Task: estimate the PBEsol+DMFT at 600 K with a fixed double counting, paramagnetic result for Sc$_2$Co$_2$Pd$_2$CdIn in P4mm (double counting: fixed, bands: pbesol, kelvin: 600).
Answer: paramagnet's gap by DMFT 0.0 eV, mass enhancement by DMFT 1.64, electronic heat capacity coefficient γ by DMFT, per formula unit 24.3 mJ/(mol K²), paramagnet's largest lasting local moment along one axis by DMFT 0.47 μB and largest instantaneous local moment along one axis by DMFT 1.46 μB

Q: What does DFT (r2SCAN) give for NaSr2AlP3 in C2/m (at 600 K)?
A: The frequency below which heat is carried in 100 nm grains (50%) is 42 cm-1 and the frequency below which heat is carried in 100 nm grains (90%) is 218 cm-1.

Q: What does r2SCAN+SOC give for Ba$_2$NbN$_3$ in Cmce?
A: The valence spin splitting is 0.00 meV, the valence spin splitting coefficient α is 0.00 eV Å, the conduction spin splitting is 0.00 meV and the conduction spin splitting coefficient α is 0.00 eV Å.

Task: estimate the DFT (r2SCAN) result for monoclinic Nd3PuN4 in P2/c, no. 13.
Answer: nearest neighbours (Pu–N) 2.44 Å and nearest neighbours (Nd–N) 2.53 Å

Task: estimate the HSE06+SOC result for conduction electrons in CdZnSi$_2$P$_4$ in I$\bar{4}$.
Answer: highest power factor over relaxation time (300 K) 10 ×10¹⁰ W/(m K² s), highest power factor over relaxation time (600 K) 30 ×10¹⁰ W/(m K² s) and highest power factor over relaxation time (900 K) 58 ×10¹⁰ W/(m K² s)

Task: estimate the DFT (r2SCAN) result for LaRh$_2$Cu$_2$B in Cmm2.
Answer: states at the Fermi level per eV per atom of its element (La 5d) 0.58, states at the Fermi level per eV per atom of its element (La 4f) 0.059, states at the Fermi level per eV per atom of its element (Rh 4d) 0.38, states at the Fermi level per eV per atom of its element (Cu 3d) 0.11 and states at the Fermi level per eV per atom of its element (B 2p) 0.25

Task: estimate the DFT-PBEsol result for MgNi$_4$Cd$_2$Sn in P4/mmm.
Answer: bulk modulus 132 GPa

Q: What does r2SCAN+rVV10 give for Cs$_2$SrCaAs$_2$ in P$\bar{4}$m2?
A: The energy above hull is 12 meV/atom, the cohesive energy is 3.01 eV/atom and the density is 3.92 g/cm³.

Task: estimate the DFT (r2SCAN) result for strontium closo-dodecaborate in P31c.
Answer: largest longitudinal e 0.15 C/m², largest longitudinal d 7.6 pC/N, largest shear d 14.5 pC/N, size of hydrostatic d 0.5 pC/N, largest longitudinal g 171 mV m/N and largest thickness coupling k2 1.5 %

Q: What does DFT (r2SCAN) give for Na4CuAgAs2 in C2/m?
A: The bulk over shear modulus is 1.67, the longitudinal sound speed is 3.89 km/s, the transverse sound speed is 2.24 km/s, the mean sound speed is 2.49 km/s, the Debye temperature is 266 K and the minimum lattice thermal conductivity is 0.60 W/(m K).

Q: What does hybrid DFT (HSE06) give for KScSnBr$_6$ in P$\bar{3}$1c?
A: The calculated band gap is 3.68 eV.

Q: What does DFT-PBEsol give for W$_3$Rh in Fm$\bar{3}$m?
A: The volume is 15.3 Å³ per atom.